Simulation summary

rubidium arsenide (Rb3As) (space group P6_3/mmc) by DFT-HSE06 → calculated band gap 0.39 eV
InAlP2 (space group P-4m2), +1.6% uniaxial strain along [110] by PBEsol on HSE06 bands + SOC → direction-averaged hole drift mobility at room temperature 256.6 cm²/Vs, 300 K mobility of holes in the loading direction 203.9 cm²/Vs, average μ_h normal to the stress axis at room temperature 282.9 cm²/Vs
CsK2As7P4 (space group P-1) by DFT-HSE06 → calculated band gap 2.02 eV
vanadium iron boride (VFeB3) (space group Cmcm), temperature: 800 by PET-OMat, by classical dynamics at 300 K → α_L(300 K) from MD with a universal MLIP 9.7 ppm/°C
TlPo (space group Fm-3m) by DFT-PBEsol → average volume per atom 33.3 Å^3/atom
AlB2-type MgB2 (space group P6/mmm) by DFT-r2SCAN → electrical resistivity at 300 K 6.6 uOhm cm; vs experiment: resistivity = 16 μΩ cm (single crystal, 270 K, approximate)
cobalt tantalum oxide (CoTaO4) (space group P2/c) by DFT-r2SCAN → ρ_calc 8.40 g cm⁻³, E_hull (compound itself excluded from the hull) 58 meV atom⁻¹, E_coh 6.30 eV per atom
rocksalt ZnO (space group Fm-3m), (001) plane strained biaxially by +1.5% by DFT-PBE → static dielectric constant ε_0 40.9; vs experiment: unstrained ZnO (P63mc): static permittivity = 8.75
intermetallic V2ReMn (space group Fm-3m) by DFT-r2SCAN → total magnetic moment per atom 0.04 Bohr magnetons per atom
zirconium titanium selenide (ZrTiSe4) (space group P2/m) by r²SCAN+rVV10 → total magnetic moment per atom 0.00 Bohr magnetons per atom
AuCuIn (space group F-43m) by PET-MAD-S 1.6 (machine-learned potential) → elastic stiffness c11 88.26 GPa, elastic stiffness c12 90.06 GPa, elastic stiffness c44 -3.82 GPa
lithium copper hydride (LiCuH3) (space group Pm-3m) by PBEsol with the coupling to phonons → Sommerfeld constant γ 2.12 mJ/(mol K²)
yttrium thorium tantalum oxide (YThTaO6) (space group P1) by DFT-HSE06 → calculated smallest valence-to-conduction band separation at the same k-point 5.10 eV, ρ_calc 8.80 g cm⁻³, E_hull (compound itself excluded from the hull) 159 meV atom⁻¹
cadmium-doped CuInSe2 with a dopant concentration of 10^18.5 cm⁻³, grown at 550 °C with anion and copper shares of 1 and 1 respectively by VASP (PBEsol) → log₁₀(p/cm⁻³) 20.83, E_A − E_V 0.0386 eV, dopant supersaturation -0.507 eV
CsLi2AgPo2 (space group C2/m) by r²SCAN+rVV10 → enthalpy of formation -0.80 eV per atom
sodium palladium arsenide (Na4Pd7As6) (space group Im-3m) by DFT-r2SCAN → ρ_calc 7.25 g cm⁻³, E_coh 3.45 eV per atom, Fermi-level density of states 0.36 per eV per atom
Ba3UAs4 (space group I-43m) by DFT-PBE → calculated band gap 0.00 eV
tantalum niobium nitride (TaNbN2) (space group P-6m2), (2,2) superlattice by DFT-r2SCAN → enthalpy of formation -1.34 eV per atom
rhombohedral BN, two-dimensional crystal, 1L nanosheet by rev-vdW-DF2 → cleavage energy E_cl 0.34 J m⁻²
P-Cu2WS4 by r²SCAN+D4 → ρ_calc 4.80 g cm⁻³, E_hull (compound itself excluded from the hull) 36 meV atom⁻¹
PdCr2Te4 (space group Fd-3m) by DFT-r2SCAN → total magnetic moment per atom 0.79 Bohr magnetons per atom
lanthanum magnesium beryllium hydride (LaMgBeH7) (space group P1) by DFT-r2SCAN → ρ_calc 2.92 g cm⁻³, E_hull (compound itself excluded from the hull) 38 meV atom⁻¹, E_coh 2.93 eV per atom
GaTeI (space group Pnnm) by r²SCAN+D4 (remark: or more) → highest hole effective mass in any crystal direction 50 m0
intermetallic ZrPt2Zn (space group Fm-3m) by DFT-r2SCAN → ρ_calc 13.70 g cm⁻³, E_coh 5.53 eV per atom, Fermi-level density of states 0.46 per eV per atom